Zn₃Mn₉O₁₆ [P4̄m2] by HSE06 -> clamped-ion dielectric permittivity ε(∞) 4.58, index of refraction 2.14, double refraction 0.261, reflectance in the transparent region below the gap 0.132, clamped-ion polarisability 39.9 Å³ per formula unit
KAgTiF6 [P312] by r2SCAN -> theoretical band gap 2.9 eV
TaNb2AsP2 [Imm2] by HSE06 -> volume 16 Å³/atom
NaSr₃RuO₆ [R3̄c] by r2SCAN -> rms thermal displacement of Na atoms parallel to c at 298 K 0.076 Å, rms thermal displacement of Na atoms normal to the c axis at 298 K 0.102 Å, rms thermal displacement of Sr atoms parallel to c at 298 K 0.077 Å, rms thermal displacement of Sr atoms normal to the c axis at 298 K 0.076 Å, rms thermal displacement of Ru atoms parallel to c at 298 K 0.058 Å, rms thermal displacement of Ru atoms normal to the c axis at 298 K 0.058 Å
ordered SrIn₁.₅Ga₀.₅ [Cm] by r2SCAN -> interband contribution to ε2 at 3 eV 15, interband contribution to ε2 at 5 eV 3.7
Cs₂CuAuBr₂Cl₄ [I4/mmm] by r²SCAN+rVV10 shifted to the HSE06 gap -> RI (long-wavelength limit) 3.11, clamped-ion dielectric permittivity ε(∞) 9.68, Δn (long-wavelength limit) 1.512, birefringence at a wavelength of 589 nm 1.073, direct optical absorption onset E_onset at 1 μm⁻¹ 0.93 eV, theoretical absorption onset relative to the band gap 0.06 eV
Zn₂SiO₄(213̄1) (R3̄)/CdSe(101̄0) (P6₃mc) heterointerface by r²SCAN+rVV10 with HSE06 band edges -> valence-band offset (Zn₂SiO₄ minus CdSe) -1.63 eV, conduction-band offset (Zn₂SiO₄ minus CdSe) 1.76 eV
NiCr₃(PO₄)₆ [P1] by r²SCAN+U -> principal EFG component Vzz at the Ni site -0.37 ×10²¹ V/m², EFG asymmetry (Ni) 0.43, magnitude of CQ(Ni) 1.46 MHz, highest Ni NQR frequency 0.754 MHz
GeTe₂F₁₂ [Pnnm] by r2SCAN -> number of electrons in occupied 5p states per Te atom 1.4, VBM-referenced center of mass of the occupied Te 5p partial DOS -3.88 eV, number of electrons in occupied 2p states per F atom 5.6, VBM-referenced center of mass of the occupied F 2p partial DOS -2.30 eV
CdO [R3m] by r²SCAN + SOC (remark: The undoped crystal's own electrons and holes change the coefficient by 10 μV/K or more up to 10¹⁹ per cm³ at 300 K, up to 10²⁰ at 600 K and up to 10²⁰ at 900 K, and the second set's often at heavier doping and lower temperature too. Those values, of which some even have their sign reversed, hang on the gap, and on giving electrons and holes the same relaxation time. r2SCAN usually makes a gap too narrow. HSE06 gives these bands a gap of 1.05 eV) -> undoped Seebeck coefficient at room temperature -159 μV K⁻¹, undoped Seebeck coefficient at 600 K -111 μV K⁻¹, undoped Seebeck coefficient at 900 K -97 μV K⁻¹
As4Se2S3 [C2/c], -2.4% uniaxial strain along [100] by rev-vdW-DF2 -> theoretical minimum vertical band gap 0.646 eV
Ba₂EuI₆ [P6̄2m] by r²SCAN+rVV10 shifted to the HSE06 gap -> direct optical absorption onset E_onset at 1 μm⁻¹ 4.08 eV, theoretical absorption onset relative to the band gap 1.29 eV, direct optical absorption onset E_onset at 10 μm⁻¹ 6.49 eV, 589 nm absorption coefficient due to k-conserving transitions 0.00 per μm, η_max of an ideal 0.5 μm thick solar cell (direct transitions only) 1.4 %
TaPd2P2 [P-3m1] by PBEsol -> lowest zone-centre optic mode frequency (negative when imaginary) 118.2 cm^-1
KGdP₄O₁₂ [C2/c] by HSE06 -> theoretical band gap 7.4 eV
ordered Hf₀.₅Zr₄.₅In [P4/mmm] by r2SCAN -> ħω_p 2.78 eV, Fermi velocity vF (rms) 2.80 ×10⁵ m/s, figure of merit ρ0λ 18.6 ×10⁻¹⁶ Ω m², minimum unscreened plasma frequency 2.32 eV, largest principal plasma frequency 2.99 eV, resistivity–mean free path product along the best axis 15.8 ×10⁻¹⁶ Ω m²
Sc4AuCd3 [P4/mmm], (118) surface by r2SCAN (remark: perhaps lowered by a distortion) -> surface energy 1.3 J m-2